First-principles data

r2SCAN predicts that trigonal Y2O2(O2) (P31m) has a volume of the conventional unit cell of 233.6 Å³ and a number of formula units Z of 3. r2SCAN predicts that hexagonal CsAs (P63/mmc) has a conventional cell volume of 557.9 Å³ and a number of atoms in the cell of 12. LDA gives wurtzite indium arsenide a unit-cell volume of 109.0 Å³, a number of atoms in the cell of 4 and a volume per atom of 27.25 Å³. optB88-vdW predicts that monoclinic AgGaP2Se4S2 (C2) has a volume of the unit cell (Z = 2) of 472.3 Å³. r2SCAN predicts that monoclinic VCrNbC3 (C2) (remark: doubtful) has a cell volume (12 atoms) of 118.0 Å³. r2SCAN predicts that monoclinic ordered Ga0.75Al0.25S (P21/m) has a conventional cell volume of 361.4 Å³ and a number of atoms in the cell of 16. r2SCANh gives trigonal Na2LiRhH6 (P-3m1) a volume of the unit cell of 114.0 Å³ and a number of formula units Z of 1. MACE-MPA-0 (machine-learned potential) predicts that monoclinic Sr6TeS4Se (C2/m) has a volume of the unit cell (Z = 2) of 722.0 Å³. TM predicts that tetragonal MgAl2Se4 (I-42m) has a volume of the conventional unit cell (14 atoms) of 344.2 Å³. r2SCAN+rVV10 gives monoclinic silver indium tungstate (AgInW2O8) (P2/c) a volume of the conventional unit cell (Z = 2) of 298.1 Å³. MACE-MPA-0 (machine-learned potential) predicts that hexagonal Nb4VC2N3 (P-6m2) has a cell volume (Z = 1) of 108.2 Å³. PBEsol predicts that hexagonal NbSiC2 (P63mc) has a volume of the conventional unit cell (8 atoms) of 97.18 Å³. MACE-MPA-0 (machine-learned potential) predicts that trigonal Al3Pt2 (P-3m1) has a conventional cell volume (5 atoms) of 80.80 Å³ and a volume per atom of 16.16 Å³. PBEsol predicts that monoclinic SnGe2N4 (P21/m) has a unit cell volume of 192.3 Å³ and a number of atoms in the cell of 14. PBEsol predicts that trigonal MoCrC (P3m1) has a volume of the unit cell of 32.77 Å³, a number of atoms in the cell of 3 and a volume per atom of 10.92 Å³. r2SCAN gives orthorhombic HfCoGe (Pnma) a volume of the unit cell (Z = 4) of 178.5 Å³.